Simulation summary

Within r²SCAN, AgCoP in P4/nmm is found to have a volume of the conventional unit cell of 83.76 Å³ and a number of atoms in the cell of 6.

Within GGA-PBEsol, PtPd3Si4 in P4mm is found to have a cell volume V of 113.7 Å³ and a number of atoms in the cell of 8.